| compound | space group | case | method | remark | result |
|---|---|---|---|---|---|
| tungsten molybdenum sulfide (WMoS4) | P-6m2, #187 | -1% [11-20] uniaxial strain | GFN1-xTB (tight binding) | doubtful: it relaxed to a cell whose proportions differ from the given one's by over 8% | frequency of the lowest Γ-point optical mode (negative values denote imaginary frequencies) 22.03 cm^-1 |
| intermetallic PtAgCu5Al(11-20) surface | R3m, #160 | film thickness 6.2 Å | vdW-DF-C09 | doubtful: it includes the strain energy of another functional's geometry | specific surface energy 1.9 J/m^2 |
| C14H20N2O | P-1, #2 | - | r2SCAN+rVV10 | - | elastic tensor component C24 2.8 GPa; elastic tensor component C25 -0.7 GPa; elastic tensor component C26 -4.6 GPa; elastic tensor component C34 -0.6 GPa; elastic tensor component C35 1.4 GPa; elastic tensor component C36 1.6 GPa |
| HfZrIr4Zn2 | P4/mmm | Ti substituting for Zr, 1 in 4 | PET-OMat-S (machine-learned potential) | - | substitution energy E_sub 0.0 eV |
| Sc2(CN2)3 | R-3c, #167 | interstitial copper, Δμ at the growth limit of lowest defect ΔH_f | r2SCAN with HSE06 band edges | - | defect formation enthalpy with the Fermi energy at midgap 1.20 eV |
| calcium gold germanide (Ca3Au2Ge4) | C2/m, #12 | - | r2SCAN | - | lightness in the CIE L*a*b* color space 72; CIELAB red-green coordinate a* 1; CIE b* 0.00; CIELAB chroma 1 |
| barium yttrium rhodium oxide (Ba3YRhO6) | R-3c, #167 | conduction electrons | r2SCAN+SOC | - | thermoelectric power at 900 K and a carrier density of 1e+18 cm⁻³ -820 μV K⁻¹; thermoelectric power at 900 K and a carrier density of 1e+19 cm⁻³ -622 μV K⁻¹; thermoelectric power at 900 K and a carrier density of 1e+20 cm⁻³ -424 μV K⁻¹; thermoelectric power at 900 K and a carrier density of 1e+21 cm⁻³ -225 μV K⁻¹ |
| C6H10N2O2 | P-1, #2 | - | r2SCAN+rVV10 | - | number of 2p electrons per nitrogen atom in filled states 3.7; barycentre of the filled part of the N 2p band referenced to the valence band edge E_v -4.92 eV |
| intermetallic La2CoNi2 | Immm, #71 | - | r2SCAN | metallic, and in good metals electrons carry most of the heat | bulk modulus divided by modulus of rigidity 5.31; longitudinal elastic wave velocity (v_l) 3.40 km s⁻¹; transverse sound velocity 1.32 km s⁻¹; mean sound velocity v_m 1.50 km s⁻¹; θ_D 165 K; minimum phonon thermal conductivity 0.46 W/(m·K) |
| barium ruthenium germanide (BaRuGe3) | I4mm, #107 | - | r2SCAN | - | unscreened Drude plasma energy 3.50 eV; energy of the lowest plasmon mode 12.81 eV; Q_LSP (−ε′/ε″) at 633 nm 0.54; opaque-surface solar absorptance α_sol 41 %; luminous transmittance of a 10 nm thick film 35 %; spectral width of the hyperbolic regime 0.00 eV |
| strontium tin fluoride (SrSnF6) | P312, #149 | - | r2SCAN shifted to the HSE06 gap | - | ordinary refractive index at 589 nm 1.40; n (E ∥ c, λ = 589 nm) 1.41 |
| 3R-GaSe | - | gallium vacancy, 3a site (0, 0, 0.1), most favorable growth conditions for the defect | r2SCAN+rVV10 with HSE06 band edges | further charges may be stable | energy of formation for net charge 0 with the electron chemical potential at the VBM 2.30 eV; energy of formation for net charge -1 with the electron chemical potential at the VBM 2.36 eV; energy of formation for net charge -2 with the electron chemical potential at the VBM 3.83 eV; energy of formation for net charge -3 with the electron chemical potential at the VBM 5.42 eV |